| Formula | Symmetry | Theory | Unit cell volume [Å³] | Number of atoms in the cell |
|---|---|---|---|---|
| CoCrSe4 | C2/m | r2SCAN+rVV10 | 229.7 | 12 |